Simulation summary

With r²SCAN+U, we obtain for LiSrCrF6 [P312] a conventional cell volume (Z = 1) of 120.1 Å³. Calculations on CsS2O4 [P21/c] with r2SCAN yield a conventional cell volume (Z = 8) of 1144 Å³.